zirconium(IV) molybdate (ZrMo<sub>2</sub>O<sub>8</sub>) (P-3m1, No. 164); SCAN+rVV10 (remark: doubtful: it relaxed to a cell whose proportions differ from the given one's by over 8%); volume of the unit cell: 168.2 Å³; number of formula units Z: 1
Y<sub>3</sub>PdN (Cmcm, No. 63); DFT (r2SCAN); volume of the unit cell (Z = 4): 419.4 Å³
rock-salt magnesium monosulfide; DFT (r2SCAN); volume of the unit cell (Z = 4): 140.1 Å³; volume per atom: 17.51 Å³
Hg<sub>3</sub>BeSe<sub>2</sub>Te<sub>2</sub> (R3m, No. 160); HSE12; volume of the unit cell (hexagonal axes): 698.0 Å³; number of formula units Z: 3